WAl (#123), at the lattice parameters of TiAl by r2SCAN → frequency of the lowest Γ-point optical mode (negative values denote imaginary frequencies) 200.5 1/cm
In4Te3Se (#31) by r2SCAN+rVV10 (remark: elastically unstable) → theoretical density 5.23 g/cm³